Calculated properties

In₄Al₂P₃Sb₃ (P3m1) (-1.6% uniaxial strain along [11-20]) was studied in GGA-PBEsol, where its lowest optical phonon at the zone centre (negative if imaginary) equals 25.45 cm⁻¹. Ta6AlGe (Pm-3) was studied in r²SCAN, where its volume equals 17.2 Å³ per atom. Within r²SCAN, Pd₂B (Pnnm) is found to have a rms displacement at 298 K (Pd, a) of 0.081 Å, a rms displacement at 298 K (Pd, b) of 0.086 Å, a rms displacement at 298 K (Pd, c) of 0.074 Å, a rms displacement at 298 K (B, a) of 0.092 Å, a rms displacement at 298 K (B, b) of 0.086 Å and a rms displacement at 298 K (B, c) of 0.076 Å. Within HSE, P_Ge at the NiGe(010)/Ge(001) interface (1.55×10¹⁴ per cm²) (remark: a lone dopant may differ; an idealized interface; the same calculation in r2SCAN failed its lab check) is found to have an electron barrier of 0.63 eV and a hole barrier of 0.12 eV. An antimony-for-tellurium substitution (site 2 of 4) in a sheet of TaMoTe₄ (1 in 24) was studied in HSEsol (remark: doubtful), where its work function equals 5.18 eV. Within r²SCAN+rVV10, NiCoSe4 (P2/m) is found to have a quadrupole coupling size (Co) of 23.9 MHz and a highest NQR line (Co) of 5.12 MHz. SiGe4C (P3m1) (+0.75% uniaxial strain along [1-100]) was studied in r²SCAN+SOC, where its calculated band gap equals 0.00 eV. MgHgS₂ (P4̄m2) was studied in r²SCAN+rVV10, where its magnetic moment equals 0.00 μB per atom.